DFT results

Calculations on AgGdSrTe3 in Cmcm with r2SCAN+rVV10 yield a me* along a of 0.47 mₑ, a b-axis electron effective mass of 1.2 mₑ and a me* along c of 1.4 mₑ.
With r2SCAN with HSE06 band edges, we obtain for the N_O defect in brownmillerite GaScSr2O5 (site 4b, x/a = 0.25, y/b = 0.66, z/c = 0.34) a no-phonon line energy for electron trapping by the defect in charge state 0 of 2.89 eV, a dFC (electron capture, initial charge state 0) of 1.02 eV, a mean energy of the phonons coupled to electron capture by a center of charge 0 of 54 meV, a Huang–Rhys factor (lower bound) for electron capture in the 0 charge state of 18.7 and an emission peak energy for radiative electron capture in charge state 0 of 1.87 eV.
With DFT-r2SCAN, we obtain for PtPdNi in Cmcm a hyperbolic window width of 0.00 eV and an average interband ε₂ between 800 and 2500 nm of 60.
Calculations on CoScO3 in Pnma with r2SCAN+U shifted to the HSE06 gap yield a refractive index extrapolated to infinite wavelength of 2.37, a high-frequency dielectric constant of 5.61, a refractive index at 589 nm of 2.48, a static electronic birefringence of 0.050, a 589 nm birefringence of 0.060 and an Abbe number of 17.